Computed values

According to LDA against the same mixture relaxed again, Ta30Ir7Cu3 [Pmmm, No. 47] (compare: mixture) has an energy above the competing phase assemblage in the local-density approximation of 27 meV/atom.